compound; symmetry; theory; remark; total magnetization per formula unit [Bohr magnetons]
Fe₂Co₂PdPtMn₂; R3m; DFT-PBE; another spin order may be lower; 16.90
barium calcium vanadium oxide Ba₂CaV₂O₇; Cmc2₁; PBE+U; -; 0.00
lithium platinum phosphide Li₂Pt₃P; P4₃32; DFT-r2SCAN; -; 0.00
FrNpSe3; Pm-3m; r2SCAN+rVV10; -; 2.0
Li2ZnSiO4; Pmn21; DFT-r2SCAN; -; 0.00
scandium titanium tungsten nitride Sc₂Ti₆WN₉; R3m; DFT-r2SCAN; -; 0.00
Fe₃Si₂O₆(OH)₃; P31m; DFT-r2SCAN; the magnetic order is undecided; 13.00
Gd-Pt-Zn compound Gd₃Pt₄Zn₄; Immm; DFT-r2SCAN; the magnetic order is undecided; 21.80